## film of Hf$_{5}$Sn$_{3}$ on α-Ga$_{2}$O$_{3}$ (0001)
r2SCAN with HSE06 band edges results
remark: this method failed its lab check
electron Schottky barrier: 0.32 eV
hole Schottky barrier: 4.31 eV